We ran r²SCAN+rVV10 on Bi3CuGd5 (space group P6_3/mcm, hexagonal) and found that its mean atoms-in-molecules (AIM) basin volume for Gd is 20.8 Å^3, its mean atoms-in-molecules (AIM) basin volume for Cu is 23.2 Å^3 and its mean atoms-in-molecules (AIM) basin volume for Bi is 39.0 Å^3.
When AuMgSr(100) surface (space group Pnma, orthorhombic) (top layer Sr, then Mg) is calculated with r2SCAN, the perpendicular relaxation of the outermost strontium atoms away from the slab's central plane is -0.06 angstrom.
When RbCeGaS4 (space group P21/m) is calculated with r²SCAN+rVV10 shifted to the HSE06 gap, the refractive index at 589 nm approximately along c* is 2.74, the refractive index n along [010] at λ = 589 nm is 3.24 and the index of refraction at 9° to the a-axis for a wavelength of 589 nm is 3.13.
We ran r2SCAN on ordered CuTe0.5S0.5 (space group R3m, rhombohedral) and found that its luminous transmittance of a 10 nm thick film is 78 %, its hyperbolic bandwidth is 0.00 eV and its average interband ε₂ between 800 and 2500 nm is 17.
When a neutral vacancy on the Zr sublattice (V_Zr) (site 1 of 3) in C7TiZr6 (space group R-3m, rhombohedral) (supercell size: 42 atoms) is calculated with r2SCAN, the mean outward displacement of first-shell atoms from the defect site is 0.146 angstrom and the maximum change in position of a host atom is 0.161 angstrom.
We ran r²SCAN+rVV10 on C17H14FeO3 (space group P-1, triclinic) and found that its conduction-band effective mass 5° off the ac-plane normal is 7.5 mₑ and its electron mass 12° off the ab-plane normal is 18 mₑ.
We ran r2SCAN on CuGaMg2Se4 (space group I-4, tetragonal) and found that its atomic volume is 23.9 Å³/atom.
We ran r²SCAN+U, with HSE06's ε∞ on tetragonal copper(II) chromite (space group I4_1/amd, tetragonal) and found that its maximum phonon frequency ω_max at Γ (with NAC) is 680 1/cm and its static birefringence Δn(0) is 5.291.